Computed values

melilite-type Sr2ZnSi2O7, at 300 K by r2SCAN => heat-carrier mean free path (median) 37 nm, median group velocity of heat-carrying phonons 3.1 km/s, κ-weighted median phonon relaxation time 12 ps
Y2MgS4 (space group Pnma) by r2SCAN => electron occupation of the 4d subshell per yttrium atom 1.7, electron occupation of the 3p subshell per sulfur atom 5.0, occupied S 3p band center relative to the valence band maximum -1.62 eV